Computed values

DFT (PBEsol) predicts that CsAgRuBr$_5$Cl (P1, No. 1) has a unit cell volume of 313.9 Å³ and a number of atoms in the cell of 9.
PET-OMat-S+D3(BJ) (machine-learned potential) gives CdGa$_4$Bi$_4$Te (R3m, No. 160) a unit cell volume (hexagonal axes) of 986.7 Å³ and a number of atoms in the cell of 30.
r2SCAN+D4 predicts that CaAlSiN$_3$ (Cc, No. 9) has a unit-cell volume (Z = 4) of 278.4 Å³.
DFT (r2SCAN) gives Ru2CoCuAl8 (P4/mmm) a unit cell volume (12 atoms) of 193.7 Å³.
MACE-MPA-0 (machine-learned potential) gives Ba2AuN (R-3m) a unit cell volume (hexagonal axes) of 348.0 Å³ and a number of formula units Z of 3.
DFT (PBEsol) gives orthorhombic CdP$_2$ a unit-cell volume (12 atoms) of 274.2 Å³ and a volume per atom of 22.85 Å³.
DFT (PBEsol) gives rock-salt SnSb (Fm$\bar{3}$m, No. 225) a cell volume V of 225.8 Å³ and a number of formula units Z of 4.
DFT (PBEsol) gives BeCAs2 (I-42d) a unit-cell volume of 484.7 Å³ and a number of formula units Z of 8.
PET-OMAD-S (machine-learned potential) gives Y$_3$InSc$_4$Te$_4$ (I4mm, No. 107) a unit cell volume of 593.9 Å³ and a number of formula units Z of 2.
r2SCAN+rVV10 predicts that MgAl$_2$SiN$_4$ (I$\bar{4}$2m, No. 121) has a unit cell volume of 166.9 Å³, a number of atoms in the cell of 16 and a volume per atom of 10.43 Å³.
DFT (r2SCAN) predicts that Na$_3$TaF$_8$ (C2/c, No. 15) has a unit cell volume (Z = 4) of 579.5 Å³ and a volume per atom of 12.07 Å³.
DFT (PBE) predicts that MgSnF$_4$ (P6$_3$mc, No. 186) has a unit cell volume (Z = 2) of 264.2 Å³.